crystal & symmetry & functional & result \\
\hline
Fe5Pt3 & C2/m & r2SCAN meta-GGA & energy above the ground-state hull 41 meV per atom; E_coh 5.28 eV/atom; total DOS at the Fermi energy 0.73 per eV per atom; unenhanced Sommerfeld coefficient γ 13.76 mJ/(mol K²); ρ 13.24 g/cc; heat of formation with spin-orbit effects included -0.226 eV/atom \\
Pd3Sn & R-3m & PBEsol+DMFT & linear specific heat coefficient γ 1.528 mJ/(mol K²) \\